* Fe2NiPt [P4/mmm]: DFT (r2SCAN) net moment per formula unit 7.12 μB
* LuInTe2 [P63/mmc]: r2SCAN+rVV10 total magnetic moment 0.00 μB/formula unit